BaZnP [C2/m] / r2SCAN+rVV10 / 5p-projected electron count per Ba site in the occupied bands 6.0 / barycentre of the filled part of the Ba 5p band referenced to the Fermi energy -13.86 eV / 3d-projected electron count per Zn site in the occupied bands 10 / barycentre of the filled part of the Zn 3d band referenced to the Fermi energy -7.67 eV / 3p-projected electron count per P site in the occupied bands 4.9 / barycentre of the filled part of the P 3p band referenced to the Fermi energy -2.46 eV
C13H10N4O [P-1] / r2SCAN+rVV10 / 2p-projected electron count per N site in the occupied bands 3.1 / DOS-weighted average of E − E_VBM over occupied N 2p states -4.54 eV
Co2Sn3S3 [R-3] / r2SCAN / 3d-projected electron count per Co site in the occupied bands 8.0 / DOS-weighted average of E − E_VBM over occupied Co 3d states -1.67 eV / 5s-projected electron count per Sn site in the occupied bands 1.5 / DOS-weighted average of E − E_VBM over occupied Sn 5s states -7.14 eV / 5p-projected electron count per Sn site in the occupied bands 2.2 / 3p-projected electron count per S site in the occupied bands 4.5
Ba2Sr5Ca5 [C2/m] / r2SCAN / 5p-projected electron count per Ba site in the occupied bands 6.0 / barycentre of the filled part of the Ba 5p band referenced to the Fermi energy -14.60 eV
Li4AgCl6 [Cc] / r2SCAN / 4d-projected electron count per Ag site in the occupied bands 9.5 / DOS-weighted average of E − E_VBM over occupied Ag 4d states -3.09 eV / 3p-projected electron count per Cl site in the occupied bands 5.7 / DOS-weighted average of E − E_VBM over occupied Cl 3p states -1.97 eV
YbGeTe3 [P-31m] / r2SCAN+rVV10 / 5s-projected electron count per Te site in the occupied bands 1.7 / barycentre of the filled part of the Te 5s band referenced to the Fermi energy -10.35 eV / 5p-projected electron count per Te site in the occupied bands 4.3 / barycentre of the filled part of the Te 5p band referenced to the Fermi energy -1.79 eV
La2Rh4ZnSi3 [P-4m2] / r2SCAN / 3d-projected electron count per Zn site in the occupied bands 9.9 / barycentre of the filled part of the Zn 3d band referenced to the Fermi energy -7.45 eV / 3p-projected electron count per Si site in the occupied bands 2.8 / barycentre of the filled part of the Si 3p band referenced to the Fermi energy -3.54 eV
CsK2As [Fm-3m] / r2SCAN+rVV10 / 4p-projected electron count per As site in the occupied bands 4.8 / DOS-weighted average of E − E_VBM over occupied As 4p states -0.39 eV
K12PaO7 [R-3] / r2SCAN+rVV10 / 2p-projected electron count per O site in the occupied bands 5.1 / barycentre of the filled part of the O 2p band referenced to the Fermi energy -2.36 eV
Sr2RhPtSn4 [Amm2] / r2SCAN / 5p-projected electron count per Sn site in the occupied bands 2.9 / barycentre of the filled part of the Sn 5p band referenced to the Fermi energy -2.91 eV
RbHfTiN3 [Cmcm] / r2SCAN / 4p-projected electron count per Rb site in the occupied bands 5.9 / DOS-weighted average of E − E_VBM over occupied Rb 4p states -10.26 eV / 5d-projected electron count per Hf site in the occupied bands 2.1 / DOS-weighted average of E − E_VBM over occupied Hf 5d states -2.87 eV / 3d-projected electron count per Ti site in the occupied bands 2.3 / DOS-weighted average of E − E_VBM over occupied Ti 3d states -2.55 eV
TiFeCuAl [F-43m] / r2SCAN / 3d-projected electron count per Ti site in the occupied bands 3.0 / barycentre of the filled part of the Ti 3d band referenced to the Fermi energy -1.96 eV / 3d-projected electron count per Fe site in the occupied bands 7.0 / barycentre of the filled part of the Fe 3d band referenced to the Fermi energy -1.72 eV / 3d-projected electron count per Cu site in the occupied bands 9.6 / barycentre of the filled part of the Cu 3d band referenced to the Fermi energy -3.86 eV
CsPd2F5 [Imma] / r2SCAN / 5p-projected electron count per Cs site in the occupied bands 6.0 / DOS-weighted average of E − E_VBM over occupied Cs 5p states -7.13 eV / 4d-projected electron count per Pd site in the occupied bands 8.4 / DOS-weighted average of E − E_VBM over occupied Pd 4d states -2.34 eV / 2p-projected electron count per F site in the occupied bands 5.6 / DOS-weighted average of E − E_VBM over occupied F 2p states -4.84 eV
TiPt2Cu2 [C2/m] / r2SCAN / 3d-projected electron count per Ti site in the occupied bands 2.9 / barycentre of the filled part of the Ti 3d band referenced to the Fermi energy -2.58 eV / 5d-projected electron count per Pt site in the occupied bands 9.0 / barycentre of the filled part of the Pt 5d band referenced to the Fermi energy -3.67 eV / 3d-projected electron count per Cu site in the occupied bands 9.7 / barycentre of the filled part of the Cu 3d band referenced to the Fermi energy -2.82 eV
CaPb(BO3)2 [R-3] / r2SCAN / 2p-projected electron count per O site in the occupied bands 5.0 / DOS-weighted average of E − E_VBM over occupied O 2p states -2.55 eV
RhCmO3 [Pnma] / r2SCAN / 2p-projected electron count per O site in the occupied bands 4.8 / DOS-weighted average of E − E_VBM over occupied O 2p states -4.10 eV
C16H10N2OS [P-1] / r2SCAN+rVV10 / 2p-projected electron count per C site in the occupied bands 2.7 / DOS-weighted average of E − E_VBM over occupied C 2p states -4.93 eV / 1s-projected electron count per H site in the occupied bands 0.7 / DOS-weighted average of E − E_VBM over occupied H 1s states -5.97 eV / 2p-projected electron count per O site in the occupied bands 4.4 / DOS-weighted average of E − E_VBM over occupied O 2p states -5.21 eV
Zr2N [P42/mnm] / r2SCAN / 4d-projected electron count per Zr site in the occupied bands 2.8 / barycentre of the filled part of the Zr 4d band referenced to the Fermi energy -2.09 eV / 2p-projected electron count per N site in the occupied bands 4.1 / barycentre of the filled part of the N 2p band referenced to the Fermi energy -4.81 eV
La4N3 [R-3m] / r2SCAN+rVV10 / 5d-projected electron count per La site in the occupied bands 1.6 / barycentre of the filled part of the La 5d band referenced to the Fermi energy -2.47 eV / 4f-projected electron count per La site in the occupied bands 0.2 / barycentre of the filled part of the La 4f band referenced to the Fermi energy -2.53 eV / 2p-projected electron count per N site in the occupied bands 3.9 / barycentre of the filled part of the N 2p band referenced to the Fermi energy -3.04 eV
La2ScPt7P3 [I-4m2] / r2SCAN / 5d-projected electron count per La site in the occupied bands 2.1 / barycentre of the filled part of the La 5d band referenced to the Fermi energy -3.69 eV / 4f-projected electron count per La site in the occupied bands 0.2 / barycentre of the filled part of the La 4f band referenced to the Fermi energy -2.65 eV / 3d-projected electron count per Sc site in the occupied bands 1.8 / barycentre of the filled part of the Sc 3d band referenced to the Fermi energy -3.50 eV
Ba6PtAu2Zn [R3] / r2SCAN / 5p-projected electron count per Ba site in the occupied bands 6.0 / barycentre of the filled part of the Ba 5p band referenced to the Fermi energy -14.40 eV / 5d-projected electron count per Pt site in the occupied bands 9.5 / barycentre of the filled part of the Pt 5d band referenced to the Fermi energy -2.99 eV / 5d-projected electron count per Au site in the occupied bands 9.9 / barycentre of the filled part of the Au 5d band referenced to the Fermi energy -4.77 eV
Mg2FeTeO6 [P1] / r2SCAN+U / 2p-projected electron count per O site in the occupied bands 5.2 / DOS-weighted average of E − E_VBM over occupied O 2p states -4.07 eV
VNiPt4 [Cmmm] / r2SCAN / 3d-projected electron count per V site in the occupied bands 3.8 / barycentre of the filled part of the V 3d band referenced to the Fermi energy -2.98 eV / 3d-projected electron count per Ni site in the occupied bands 8.7 / barycentre of the filled part of the Ni 3d band referenced to the Fermi energy -2.21 eV / 5d-projected electron count per Pt site in the occupied bands 8.9 / barycentre of the filled part of the Pt 5d band referenced to the Fermi energy -3.86 eV
Ag2ZrTe3 [C2/m] / r2SCAN+rVV10 / 4d-projected electron count per Ag site in the occupied bands 9.8 / DOS-weighted average of E − E_VBM over occupied Ag 4d states -4.58 eV / 4d-projected electron count per Zr site in the occupied bands 2.9 / DOS-weighted average of E − E_VBM over occupied Zr 4d states -2.60 eV / 5s-projected electron count per Te site in the occupied bands 1.8 / DOS-weighted average of E − E_VBM over occupied Te 5s states -11.26 eV
Ti5In4Al [P4/mmm] / r2SCAN / 3d-projected electron count per Ti site in the occupied bands 2.9 / barycentre of the filled part of the Ti 3d band referenced to the Fermi energy -1.35 eV / 5s-projected electron count per In site in the occupied bands 1.1 / barycentre of the filled part of the In 5s band referenced to the Fermi energy -6.37 eV / 5p-projected electron count per In site in the occupied bands 2.5 / barycentre of the filled part of the In 5p band referenced to the Fermi energy -3.23 eV
FePd5As [P4/mmm] / r2SCAN / 3d-projected electron count per Fe site in the occupied bands 6.3 / barycentre of the filled part of the Fe 3d band referenced to the Fermi energy -4.20 eV / 4d-projected electron count per Pd site in the occupied bands 9.3 / barycentre of the filled part of the Pd 4d band referenced to the Fermi energy -3.20 eV / 4s-projected electron count per As site in the occupied bands 1.6 / barycentre of the filled part of the As 4s band referenced to the Fermi energy -12.32 eV
Cu2Au4AlSn [R-3m] / r2SCAN / 3d-projected electron count per Cu site in the occupied bands 9.8 / barycentre of the filled part of the Cu 3d band referenced to the Fermi energy -2.72 eV / 5d-projected electron count per Au site in the occupied bands 9.7 / barycentre of the filled part of the Au 5d band referenced to the Fermi energy -5.36 eV / 3p-projected electron count per Al site in the occupied bands 2.6 / barycentre of the filled part of the Al 3p band referenced to the Fermi energy -4.60 eV
CeCoGe3 [I4mm] / r2SCAN / 4s-projected electron count per Ge site in the occupied bands 1.4 / barycentre of the filled part of the Ge 4s band referenced to the Fermi energy -8.65 eV / 4p-projected electron count per Ge site in the occupied bands 2.6 / barycentre of the filled part of the Ge 4p band referenced to the Fermi energy -3.48 eV
Nb6PtAu [Pm-3] / r2SCAN / 4d-projected electron count per Nb site in the occupied bands 4.3 / barycentre of the filled part of the Nb 4d band referenced to the Fermi energy -2.22 eV / 5d-projected electron count per Pt site in the occupied bands 8.7 / barycentre of the filled part of the Pt 5d band referenced to the Fermi energy -4.40 eV / 5d-projected electron count per Au site in the occupied bands 9.4 / barycentre of the filled part of the Au 5d band referenced to the Fermi energy -5.76 eV
Tl3Mg2SbTe6 [C2/m] / r2SCAN+rVV10 / 5s-projected electron count per Te site in the occupied bands 1.8 / barycentre of the filled part of the Te 5s band referenced to the Fermi energy -10.82 eV / 5p-projected electron count per Te site in the occupied bands 4.6 / barycentre of the filled part of the Te 5p band referenced to the Fermi energy -2.20 eV
Sc3Au4In [P4/mmm] / r2SCAN / 3d-projected electron count per Sc site in the occupied bands 1.9 / barycentre of the filled part of the Sc 3d band referenced to the Fermi energy -2.55 eV / 5d-projected electron count per Au site in the occupied bands 9.6 / barycentre of the filled part of the Au 5d band referenced to the Fermi energy -5.15 eV / 5s-projected electron count per In site in the occupied bands 1.4 / barycentre of the filled part of the In 5s band referenced to the Fermi energy -5.91 eV
LaAgO3 [R-3c] / r2SCAN / 2p-projected electron count per O site in the occupied bands 4.8 / barycentre of the filled part of the O 2p band referenced to the Fermi energy -3.15 eV